Compound; Symmetry; Case; Theory; Remark; Result; lab value
Ba3RuCu2O9; P-3m1; -; PBEsol+DMFT; -; "maximum long-time d-shell magnetic moment in the paramagnetic phase 1.305 μ_B; maximum instantaneous local moment of a d shell 2.028 μ_B"; -
quartz (O2Si); P3221; carbon–fluorine defect pair (C_O–F_i); HSE06 hybrid DFT; "C_O–F_i(-3) can rearrange into a lower defect; C_O–F_i(-3) may not be converged; C_O–F_i can rearrange into a lower defect; F_i can rearrange into a lower defect"; complex binding energy for Fermi energy at the conduction band edge (positive means attraction) -0.83 eV; -
Cd2HgS2Se(010) slab; Imm2; d_slab = 8.4 Å; rev-vdW-DF2; -; surface electron affinity χ 4.7 eV; -
Al2Zn; Pnma; -; r2SCAN meta-GGA; -; "partial DOS of Zn 3d states at EF per eV and Zn atom 0.016; partial DOS of Al 3p states at EF per eV and Al atom 0.27"; -
emplectite BiCuS2; -; nitrogen atom occupying a sulfur lattice site (N_S), 4c site (0.38, 0.25, 0.68); HSE06 hybrid DFT; -; "transition level ε(0/−) measured from the VBM 0.23 eV; transition level ε(0/−) measured down from the CBM 1.07 eV"; -
CrFe6Mn; R-3m; -; r2SCAN meta-GGA; -; "electric field gradient Vzz at Cr -0.19 ×10²¹ V/m²; asymmetry parameter η of the Cr EFG tensor 0.00; Cr quadrupolar coupling magnitude 0.704 MHz; highest zero-field quadrupole resonance frequency of the Cr nuclei 0.352 MHz; electric field gradient Vzz at Mn -1.62 ×10²¹ V/m²; asymmetry parameter η of the Mn EFG tensor 0.00"; -
BGaN2; P3m1; -; HSE06@PBE; -; calculated band-gap energy 4.8 eV; -
AsNiSc; Pnma; -; r2SCAN meta-GGA; -; "Re(ε) at 633 nm 8.5; Im(ε) at 633 nm 22"; -
InO; I4/mmm; In 3d core level, reference: indium, in space group 139; r2SCAN meta-GGA; -; "VBM-referenced binding energy (BE) 443.61 eV; core-level shift (CLS) -0.29 eV; initial-state contribution to the binding energy shift -1.58 eV; screening correction to the initial-state core-level shift 1.28 eV"; -
O3Rb3Tl; P21/c; -; r2SCAN meta-GGA; -; "ratio of bulk to shear moduli (K/G) 3.29; longitudinal wave velocity 2.99 km s⁻¹; transverse elastic wave velocity vt 1.39 km s⁻¹; Debye-averaged speed of sound 1.57 km s⁻¹; θD 164 K; amorphous limit of the lattice thermal conductivity 0.40 W m⁻¹ K⁻¹"; -
B6Pr; Pm-3m; -; vdW-DF-cx; -; ΔEf -0.5 eV atom⁻¹; -
BCo2; I4/mcm; -; HSE06 hybrid DFT; -; frequency of the lowest Γ-point optical mode (negative values denote imaginary frequencies) -634.7 1/cm; -
ordered GaP0.5As0.25Sb0.25; P3m1; -; SG4; -; frequency of the lowest Γ-point optical mode (negative values denote imaginary frequencies) 38.76 1/cm; -
AgGaSe4Si; I-4; -; r2SCAN+rVV10; -; "shear modulus of elasticity 17.3 GPa; elastic modulus 45.2 GPa; Poisson's ratio 0.31; density 4.97 g/cm^3; K 39.3 GPa; universal anisotropy factor AU 1.3"; AgGaSe4Si (orthorhombic): density = 5.003 g/cm³ (180 K, calculated from X-ray cell)
Y4MgMn3O12; P-1; -; r2SCAN+U; -; ΔEf -3.1 eV atom⁻¹; -
CaRh2O6; P-31m; -; r2SCAN + spin-orbit coupling; -; orbital moment μL of Rh with magnetisation parallel to [120] 0.048 μ_B; -
Mn5O24P6Sb; P1; -; r2SCAN+U; -; "Mn 3d orbital occupancy per atom 5.0; Mn 3d-band center vs. VBM (occupied states) -3.23 eV; Sb 5s orbital occupancy per atom 0.7; Sb 5s-band center vs. VBM (occupied states) -11.32 eV; Sb 5p orbital occupancy per atom 1.1; Sb 5p-band center vs. VBM (occupied states) -8.07 eV"; -
HgMg2S3(010) slab; Fdd2; d_slab = 6.1 Å; optB88-vdW; doubtful: it includes the strain energy of another functional's geometry; specific surface energy 0.6 J m⁻²; -
HfS; I41md; -; r2SCAN meta-GGA; -; frequency of the lowest Γ-point optical mode (negative values denote imaginary frequencies) 124.2 1/cm; -
Pd2PtY3; P21/m; -; r2SCAN meta-GGA; -; ρλ product along the least favorable axis 26.9 ×10⁻¹⁶ Ω m²; -
ordered BaSb0.5As0.5; Cm; -; r2SCAN+rVV10; -; "closest Sb–As contact distance 2.68 Å; closest Ba–As contact distance 3.27 Å"; -
FrGa3; I-4m2; -; r2SCAN shifted to the HSE06 gap; -; "calculated onset–gap separation (E_onset − E_gap) 0.25 eV; direct absorption onset at α = 10 μm⁻¹ 0.85 eV; α_dir(589 nm) 58 per μm; maximum theoretical PV efficiency for a 0.5-micrometer-thick absorber (direct absorption only) 7.2 %"; -
AgGaSe3Zn; Cm; -; OFR2; doubtful: it includes the strain energy of another functional's geometry; ΔEf -0.5 eV atom⁻¹; -
I6In2Pb; R3; -; GGA-PBEsol; without LO-TO splitting; ω_max(Γ) 139 1/cm; -